{"compound": "Cr3O4F2", "space_group": "P42/mnm", "method": "r2SCAN+rVV10", "highest magnetic moment on any atom [Bohr magnetons]": 2.27, "net magnetization [T]": 1.04, "magnitude of the spin polarization at the Fermi level [%]": 100, "FM stabilisation energy against the most favourable competing order [meV per magnetic atom]": 39}